{"formula": "VMn₂", "sg": "No. 164", "xc": "r2SCAN meta-GGA", "net magnetic moment [μB/formula unit]": 0.92}
{"formula": "ZnHfRuO₆", "sg": "No. 182", "xc": "r2SCAN meta-GGA", "net magnetic moment [μB/formula unit]": 2.00}
{"formula": "K₇Sc₁₅S₁₈", "sg": "No. 147", "xc": "r2SCAN+rVV10", "remark": "the magnetic order is undecided", "net magnetic moment [μB/formula unit]": 0.30}
{"formula": "Ra₃Au", "sg": "No. 164", "xc": "r2SCAN meta-GGA", "net magnetic moment [μB/formula unit]": 0.00}
{"formula": "cubic K2CrF6", "sg": "Fm-3m", "xc": "HSE06 hybrid DFT", "net magnetic moment [μB/formula unit]": 2.00}
{"formula": "MoCoNi2Al2", "sg": "I4/mmm", "xc": "r2SCAN meta-GGA", "remark": "another spin order may be lower", "net magnetic moment [μB/formula unit]": 1.70}
{"formula": "Ni₄Zn", "sg": "No. 87", "xc": "r2SCAN meta-GGA", "net magnetic moment [μB/formula unit]": 2.14}
{"formula": "Y₂ScCu₁₅", "sg": "No. 191", "xc": "r2SCAN meta-GGA", "net magnetic moment [μB/formula unit]": 0.00}
{"formula": "CdZnGe₂O₆", "sg": "No. 15", "xc": "r2SCAN meta-GGA", "net magnetic moment [μB/formula unit]": 0.00}
{"formula": "cubic perovskite SrVO₃", "xc": "r2SCAN meta-GGA", "net magnetic moment [μB/formula unit]": 1.0}
{"formula": "GeS₂", "sg": "No. 122", "xc": "r2SCAN meta-GGA", "net magnetic moment [μB/formula unit]": 0.00}
{"formula": "SrLaAl4", "sg": "P6/mmm", "xc": "r2SCAN meta-GGA", "net magnetic moment [μB/formula unit]": 0.00}
{"formula": "HfZrRu₂Co₈", "sg": "No. 115", "xc": "r2SCAN meta-GGA", "remark": "another spin order may be lower", "net magnetic moment [μB/formula unit]": 15.29}
{"formula": "YHgIO6", "sg": "P312", "xc": "r2SCAN+rVV10", "net magnetic moment [μB/formula unit]": 0.00}
{"formula": "LuNbO₄", "sg": "No. 125", "xc": "r2SCAN meta-GGA", "net magnetic moment [μB/formula unit]": 0.00}
{"formula": "Cr₂MoRh₆Pt₃", "sg": "No. 12", "xc": "HSE06 hybrid DFT", "remark": "another spin order may be lower", "net magnetic moment [μB/formula unit]": 5.04}
{"formula": "Co₄CuIn", "sg": "No. 216", "xc": "HSE06 hybrid DFT", "remark": "another spin order may be lower", "net magnetic moment [μB/formula unit]": 6.7}
{"formula": "CsTmO₂", "sg": "No. 166", "xc": "HSE06 hybrid DFT", "remark": "other calculations of this phase find no net moment", "net magnetic moment [μB/formula unit]": 2.0}
{"formula": "CsVN₂", "sg": "No. 15", "xc": "r2SCAN meta-GGA", "net magnetic moment [μB/formula unit]": 0.00}
{"formula": "La₄PdCu₃", "sg": "No. 6", "xc": "DFT-LDA", "net magnetic moment [μB/formula unit]": 0.00}
{"formula": "Sr₂RuSnO₆", "sg": "No. 87", "xc": "BLYP", "remark": "not the ground state", "net magnetic moment [μB/formula unit]": 2.00}
{"formula": "PaIrSn", "sg": "F-43m", "xc": "r2SCAN meta-GGA", "net magnetic moment [μB/formula unit]": 0.00}
{"formula": "LiAlSi3C4", "sg": "P63mc", "xc": "r2SCAN meta-GGA", "net magnetic moment [μB/formula unit]": 0.00}
{"formula": "Y₄PdAg₃", "sg": "No. 229", "xc": "r2SCAN meta-GGA", "net magnetic moment [μB/formula unit]": 0.00}
{"formula": "CaOsSb", "sg": "No. 62", "xc": "r2SCAN meta-GGA", "net magnetic moment [μB/formula unit]": 0.00}
{"formula": "V₂TeSe₆", "sg": "No. 12", "xc": "HSE06 hybrid DFT", "remark": "another spin order may be lower", "net magnetic moment [μB/formula unit]": 2.28}
{"formula": "Li3BN2", "sg": "C2/m", "xc": "r2SCAN+rVV10", "net magnetic moment [μB/formula unit]": 0.00}
{"formula": "Ca₁₂MnV₇O₃₂", "sg": "No. 1", "xc": "r2SCAN meta-GGA", "remark": "the magnetic order is undecided", "net magnetic moment [μB/formula unit]": 2.00}
{"formula": "CrCo2Ge", "sg": "Cmmm", "xc": "DFT (PBEsol)", "remark": "another spin order may be lower", "net magnetic moment [μB/formula unit]": 4.00}
{"formula": "Bi3Mn2FeO9", "sg": "C2/m", "xc": "r2SCAN meta-GGA", "remark": "another spin order may be lower", "net magnetic moment [μB/formula unit]": 13.00}
{"formula": "MgGe(PO₄)₂", "sg": "No. 12", "xc": "r2SCAN meta-GGA", "net magnetic moment [μB/formula unit]": 0.00}
{"formula": "As₈P₈Te₄", "sg": "No. 2", "xc": "r2SCAN meta-GGA", "net magnetic moment [μB/formula unit]": 0.00}